Calculated properties

We ran HSE06 hybrid DFT on cubic perovskite strontium ferrate(IV) and found that its cell volume V is 56.40 Å³ and its number of atoms in the cell is 5. When Pd6ZnIn [P4/mmm] is calculated with r2SCAN meta-GGA, the cell volume V is 122.2 Å³ and the number of formula units Z is 1. We ran PET-MAD-S 1.6 (machine-learned potential) on Ge2LiN3 [#36] and found that its cell volume V (Z = 4) is 265.2 Å³. We ran r2SCAN meta-GGA on Ba3O2(O2) [C2/m] and found that its cell volume V is 273.1 Å³ and its number of formula units Z is 2. We ran r²SCAN+rVV10 on C22H10Cl6 [#2] and found that its cell volume V (Z = 2) is 917.3 Å³ and its volume per atom is 12.07 Å³. We ran r²SCAN+rVV10 on CaGe2B2O8 [P-1] and found that its cell volume V (26 atoms) is 237.6 Å³. When Bi4MoS24Sc11 [#6] is calculated with r2SCAN meta-GGA, the cell volume V is 834.4 Å³ and the number of atoms in the cell is 40. When Ca2NNiPt [#123] is calculated with HSE06 hybrid DFT, the cell volume V is 87.44 Å³, the number of atoms in the cell is 5 and the volume per atom is 17.49 Å³. We ran MACE-MPA-0 (machine-learned potential) on LuO8ScTa2 [#119] and found that its cell volume V is 333.5 Å³ and its number of formula units Z is 2. We ran HSE06 hybrid DFT on Co8NbTaW2 [#156] and found that its cell volume V is 143.3 Å³ and its number of atoms in the cell is 12. We ran PBEsol+D3(BJ) on CdN2Si [#160] and found that its cell volume V (hexagonal axes) is 141.9 Å³, its number of formula units Z is 3 and its volume per atom is 11.83 Å³. When strontium scandate [#63] is calculated with r2SCAN meta-GGA, the cell volume V is 351.7 Å³ and the number of atoms in the cell is 28.